Calculated properties

Ta-Mo compound TaMo6 [Fmmm]
functional: DFT (PBEsol)
cell volume V: 437.2 Å³
number of atoms in the cell: 28

yttrium scandium vanadium oxide (YScV2O8) [I-4]
functional: PET-OMat-S (machine-learned potential)
unit cell volume (24 atoms): 276.1 Å³
volume per atom: 11.50 Å³

Sr-Ir-Rh compound SrIrRh [Imma]
functional: MS-B86bl
volume of the unit cell (12 atoms): 228.2 Å³

Ta-Au-Zn compound TaAuZn2 [Cmmm]
functional: SevenNet-0 (machine-learned potential)
conventional cell volume (8 atoms): 128.5 Å³
volume per atom: 16.06 Å³

U3N4S [R-3m]
functional: HSE06 hybrid DFT
cell volume (hexagonal axes, Z = 3): 361.4 Å³
volume per atom: 15.06 Å³

Ge7STe6 [R-3m]
functional: DFT (PBEsol)
unit cell volume (hexagonal axes, Z = 3): 1036 Å³
volume per atom: 24.66 Å³

calcium silver fluoride (CaAgF4) [I4/mcm]
functional: HSE06 hybrid DFT
conventional cell volume (24 atoms): 336.0 Å³

yttrium scandium gallium nitride (YSc3Ga3N7) [R3m]
functional: DFT-LDA
conventional cell volume (hexagonal axes): 445.9 Å³
number of atoms in the cell: 42
volume per atom: 10.62 Å³

BiInGa2O6 [P-3m1]
functional: DFT (PBE)
unit-cell volume (10 atoms): 131.8 Å³

MoTeSe [P-3m1]
functional: r²SCAN+D4
volume of the unit cell (Z = 2): 139.5 Å³
volume per atom: 23.25 Å³

IrVO5 [C2/c]
functional: r²SCANh
cell volume V: 365.1 Å³
number of atoms in the cell: 28
volume per atom: 13.04 Å³

yttrium iron silicide (YFe2Si2) [I4/mmm]
functional: r²SCAN+rVV10
volume of the conventional unit cell (10 atoms): 154.7 Å³

scandium bismuth oxide (Sc3BiO7) [Cmcm]
functional: r2SCAN meta-GGA
unit cell volume: 532.5 Å³
number of formula units Z: 4

ScAl5N6 [P31m]
functional: r²SCAN+D3(BJ)
unit cell volume (12 atoms): 130.5 Å³

Li4Ni3Ti3O7(TeO6)(TeO3) [Cm]
functional: r²SCAN+U
unit cell volume: 603.1 Å³
number of formula units Z: 2

Mg-Ag-Zn-Ga compound Mg3Ag2Zn2Ga4 [P-3m1]
functional: r2SCAN meta-GGA
volume of the conventional unit cell (Z = 1): 201.9 Å³